Calculated properties

Within r2SCAN, CaGaAl2 (Pnma, #62) is found to have an interband ε2 (0.5 eV) of 27, an interband ε2 (0.75 eV) of 19, an interband ε2 (1 eV) of 34, an interband ε2 (1.25 eV) of 22, an interband ε2 (1.5 eV) of 23 and an interband ε2 (2 eV) of 24.
Within r2SCAN, Y3Mg3Co (Fd-3m, #227) is found to have an interband ε2 (3 eV) of 8.7 and an interband ε2 (5 eV) of 4.1.
YPd9Al2 (P4/mmm) was studied in r2SCAN, where its interband ε2 (3 eV) equals 13 and its interband ε2 (5 eV) equals 7.1.
Within r²SCAN+rVV10, Y4AgTeSe2 (P2/m, #10) is found to have an interband ε2 (0.5 eV) of 37, an interband ε2 (0.75 eV) of 29, an interband ε2 (1 eV) of 27, an interband ε2 (1.25 eV) of 18, an interband ε2 (1.5 eV) of 14 and an interband ε2 (2 eV) of 9.1.
Within r²SCAN+rVV10, Sr2Ca4Sb3F2 (I4/mmm, #139) is found to have an interband ε2 (0.5 eV) of 8.0, an interband ε2 (0.75 eV) of 3.1, an interband ε2 (1 eV) of 3.4, an interband ε2 (1.25 eV) of 3.7, an interband ε2 (1.5 eV) of 2.3 and an interband ε2 (2 eV) of 1.0.
Ga6Ge5 (R-3c, #167) was studied in r2SCAN, where its interband ε2 (0.5 eV) equals 6.9, its interband ε2 (0.75 eV) equals 9.7, its interband ε2 (1 eV) equals 16, its interband ε2 (1.25 eV) equals 36, its interband ε2 (1.5 eV) equals 54 and its interband ε2 (2 eV) equals 51.
Within r2SCAN, CrMnCoGe (F-43m, #216) is found to have an interband ε2 (0.5 eV) of 5.8, an interband ε2 (0.75 eV) of 22, an interband ε2 (1 eV) of 37, an interband ε2 (1.25 eV) of 34, an interband ε2 (1.5 eV) of 25 and an interband ε2 (2 eV) of 28.
YPb3 (Pm-3m, #221) was studied in r2SCAN, where its interband ε2 (3 eV) equals 11 and its interband ε2 (5 eV) equals 7.3.